Calculated properties

Q: What does MACE-MPA-0 (machine-learned potential) give for yuanjiangite (AuSn)?
A: The conventional cell volume is 95.39 Å³, the number of formula units Z is 2 and the volume per atom is 23.85 Å³.

Q: What does DFT-r2SCAN give for FeIr7 in Fm-3m (remark: not the ground state)?
A: The cell volume (32 atoms) is 450.1 Å³.

Task: estimate the r2SCAN-L result for Au2SiS3 in Cc.
Answer: unit cell volume (Z = 4) 531.2 Å³

Q: What does DFT (LDA) give for ZrSiO4 in F-43m?
A: The unit cell volume is 548.8 Å³, the number of formula units Z is 4 and the volume per atom is 22.87 Å³.

Q: What does DFT-r2SCAN give for AuCu2SbS4 in I-42m?
A: The unit-cell volume is 330.4 Å³ and the number of formula units Z is 2.

Task: estimate the PBE+D3(BJ) result for HfSeTe in P-3m1.
Answer: cell volume V (Z = 2) 158.7 Å³ and volume per atom 26.45 Å³

Task: estimate the DFT-r2SCAN result for W3Rh2SiC in Fd-3m.
Answer: conventional cell volume 1468 Å³ and number of formula units Z 16

Task: estimate the rev-vdW-DF2 result for Ge2SbGaS5 in P3m1.
Answer: unit cell volume 186.6 Å³ and number of atoms in the cell 9